Simulation summary

crystal  space group  method  result
AlSbI4Br2  P-1  r2SCAN+rVV10  cell volume 627.5 Å³; number of formula units Z 2
CsMnCl2F  R3m  r2SCAN+rVV10  conventional cell volume (hexagonal axes, Z = 9) 1121 Å³; volume per atom 24.92 Å³
α-Ga2O3  R-3c  PBE  unit cell volume (hexagonal axes, Z = 6) 301.8 Å³
Ag2CuIn  P3m1  PET-MAD-S 1.6 (machine-learned potential)  unit cell volume 212.8 Å³; number of atoms in the cell 12
AgSc2In  P4/mmm  PET-OMat-S (machine-learned potential)  cell volume (Z = 1) 86.53 Å³
SrBa3S4  R-3m  PBEsol  unit cell volume (hexagonal axes, 24 atoms) 729.7 Å³; volume per atom 30.40 Å³
Ba2GaTaO6  Fm-3m  r2SCAN  unit-cell volume 525.7 Å³; number of atoms in the cell 40
Zr4NbN4  I4/m  r2SCAN  volume of the conventional unit cell (18 atoms) 234.2 Å³; volume per atom 13.01 Å³
SrPbZnReO6  I-4  r2SCAN  conventional cell volume 251.8 Å³; number of atoms in the cell 20; volume per atom 12.59 Å³
LuCrRh6  P4/mmm  PBEsol  unit cell volume 113.3 Å³; number of formula units Z 1
TaNb2Ga2C2  P63/mmc  r2SCAN  unit cell volume 200.8 Å³; number of formula units Z 2; volume per atom 14.34 Å³
Sc2YN3  C2/m  PBE  volume of the unit cell (Z = 4) 302.5 Å³
Cu2ZnSnS4  I-42m  PET-OMAD-S (machine-learned potential)  unit cell volume (Z = 2) 310.3 Å³; volume per atom 19.39 Å³
Zr3MoCN3  P4/mmm  r2SCAN  volume of the unit cell 93.90 Å³; number of formula units Z 1
PdAuCu2Sn2  Fmm2  PBE  unit-cell volume 430.6 Å³; number of formula units Z 4
2H delafossite copper gallium oxide  -  PBEsol+U  volume of the conventional unit cell (Z = 2) 87.21 Å³; volume per atom 10.90 Å³
Pb2HfTiO6  P4/mmm  PBE  unit-cell volume 135.5 Å³; number of formula units Z 1
scheelite-type BaWO4  I41/a  PBEsol  unit cell volume 394.7 Å³; number of atoms in the cell 24
tin(IV) carbonate  Pa-3  r2SCAN  unit cell volume (Z = 4) 428.4 Å³
GePdO2  P4/mmm  PBE  volume of the conventional unit cell 51.77 Å³; number of formula units Z 1
GaBP2  P-4m2  SevenNet-l3i5 (machine-learned potential)  volume of the conventional unit cell 122.3 Å³; number of atoms in the cell 8
BaAg2SiS3Se  Cm  BLYP  unit-cell volume (Z = 2) 419.6 Å³
Cu3VO4  I-42m  MACE-MPA-0 (machine-learned potential)  conventional cell volume 195.5 Å³; number of atoms in the cell 16
ScInYN3  P3m1  PBEsol  unit cell volume 75.76 Å³; number of atoms in the cell 6